Computed values

With GGA-PBEsol, we obtain for TiZr5N6 (P-6m2) a volume of the conventional unit cell of 136.6 Å³ and a number of atoms in the cell of 12. Calculations on YMn7O12 (Im-3) with r2SCAN+U yield a unit cell volume (40 atoms) of 410.8 Å³ and a volume per atom of 10.27 Å³. With SevenNet-0 (machine-learned potential), we obtain for RhCe2 (R-3m) (remark: doubtful: it relaxed to a cell whose proportions differ from the given one's by over 8%) a unit cell volume (hexagonal axes, Z = 3) of 239.7 Å³. With r²SCAN, we obtain for NbCoPd4 (Amm2) a unit cell volume of 176.9 Å³, a number of atoms in the cell of 12 and a volume per atom of 14.74 Å³. With r²SCAN, we obtain for IrThCa4 (I4/m) a cell volume of 439.2 Å³, a number of formula units Z of 2 and a volume per atom of 36.60 Å³. Calculations on Mg2PbSiBi4 (I-4) with GGA-PBEsol yield a conventional cell volume (16 atoms) of 571.9 Å³. Calculations on Ga3Ir2Li3 (R3m) with r²SCAN yield a volume of the conventional unit cell (hexagonal axes, Z = 3) of 324.0 Å³. Calculations on RhW (Pm-3m) with rev-vdW-DF2 yield a cell volume (Z = 1) of 30.27 Å³. With LAK, we obtain for lanthanum tetraboride (LaB4) (P4/mbm) a volume of the unit cell (Z = 4) of 227.6 Å³ and a volume per atom of 11.38 Å³. Calculations on Bi2SnBa (Cmcm) with GGA-PBEsol yield a unit cell volume of 536.9 Å³ and a number of formula units Z of 4. Calculations on Sr2Zn2InGa5 (C2) with r²SCAN yield a conventional cell volume of 427.9 Å³ and a number of formula units Z of 2. Calculations on ZnCa3F8 (Cmmm) with PET-MAD-S 1.6 (machine-learned potential) yield a unit cell volume (Z = 2) of 303.2 Å³ and a volume per atom of 12.63 Å³. Calculations on CaCuSb (P63/mmc) with GGA-PBE yield a unit cell volume of 142.4 Å³ and a number of atoms in the cell of 6. Calculations on CuHgTlTe3 (Cm) with vdW-DF-cx yield a cell volume of 396.5 Å³ and a number of formula units Z of 2. Calculations on AgPtMg2 (Fm-3m) with r2SCAN+rVV10 yield a volume of the unit cell (Z = 4) of 262.0 Å³. With GGA-PBE, we obtain for PdK2H4 (I4/mmm) a volume of the conventional unit cell of 264.5 Å³ and a number of atoms in the cell of 14. With GGA-PBEsol, we obtain for CuY2S4 (I4/mmm) a unit cell volume of 271.9 Å³ and a number of formula units Z of 2. Calculations on ZnCu3O4 (Pm-3m) with vdW-DF-C09 yield a unit cell volume (8 atoms) of 74.75 Å³. Calculations on Ga2NP (P-6m2) with rVV10 yield a unit cell volume of 75.77 Å³ and a number of atoms in the cell of 4. With GGA-PBEsol, we obtain for Zn2AuTi (Fm-3m) a unit cell volume (Z = 4) of 236.4 Å³. Calculations on Nb4Ba2O7 (I4/mmm) with r²SCAN yield a cell volume V (Z = 2) of 410.5 Å³ and a volume per atom of 15.79 Å³. Calculations on HfAl2BaO6 (R-3) with LC-ωPBE yield a cell volume V (hexagonal axes) of 425.5 Å³, a number of formula units Z of 3 and a volume per atom of 14.18 Å³. Calculations on Hg5ZnS2Te4 (P3m1) with Stillinger-Weber (force field) yield a unit cell volume (12 atoms) of 355.8 Å³. Calculations on magnesium sulfate (MgSO4) (I-4) with MS0 yield a cell volume (Z = 2) of 207.1 Å³.